formula & symmetry & theory & remark & result \\
\hline
Ra$_{2}$TeF$_{2}$ & I4/mmm, #139 & PET-MAD-S 1.6 (machine-learned potential) & - & cell volume 310.5 Å³; number of atoms in the cell 10; volume per atom 31.05 Å³ \\
Hf$_{2}$Zr$_{3}$O$_{10}$ & R$\bar{3}$m, #166 & DFT (LDA) & - & cell volume (hexagonal axes) 474.0 Å³; number of formula units Z 3; volume per atom 10.53 Å³ \\
AuCuSn$_{2}$ & Pnnm, #58 & DFT-r2SCAN & - & unit cell volume (8 atoms) 167.1 Å³; volume per atom 20.89 Å³ \\
BaVCl3 & P21/m & r2SCAN+U+rVV10 & - & conventional cell volume (Z = 2) 251.9 Å³ \\
CsSrBiO$_{3}$ & P$\bar{3}$m1, #164 & DFT-r2SCAN & - & volume of the unit cell (12 atoms) 253.3 Å³ \\
Fr$_{9}$Bi$_{2}$Sb & Immm, #71 & DFT-HSE06 & - & unit cell volume 1316 Å³; number of atoms in the cell 24 \\
mawsonite (Cu$_{6}$Fe$_{2}$SnS$_{8}$) & - & DFT-r2SCAN & - & unit cell volume 304.8 Å³; number of atoms in the cell 17 \\
CoVSi2 & Pmmm & DFT-PBEsol & - & volume of the conventional unit cell (4 atoms) 45.83 Å³ \\
Ba2SrGa & P4/mmm & DFT-r2SCAN & - & unit cell volume (4 atoms) 188.1 Å³ \\
IrNiCuAlGa2 & I4mm & SevenNet-0 (machine-learned potential) & doubtful: it relaxed to a cell whose proportions differ from the given one's by over 8% & unit cell volume 323.7 Å³; number of atoms in the cell 24; volume per atom 13.49 Å³ \\
D022 tantalum trialuminide & I4/mmm, #139 & DFT-r2SCAN & - & unit cell volume (Z = 2) 125.1 Å³ \\
Tl$_{2}$SnHg$_{2}$Te$_{4}$ & C2/m, #12 & DFT-r2SCAN & - & unit cell volume (Z = 2) 608.3 Å³ \\